r2SCAN+rVV10 run on orthorhombic C12H23N2P [Cmc21, orthorhombic] finished: density ρ = 1.14 g cm⁻³
r2SCAN run on hexagonal Y3IrNi2Al3 [P-62m, hexagonal] finished: density ρ = 6.525 g cm⁻³, ⟨dNN⟩ = 2.715 Å, length of lattice vector a = 6.946 Å, c lattice constant = 4.003 Å, ⟨dNN⟩ (Ni site, 9-fold coordination) = 2.829 Å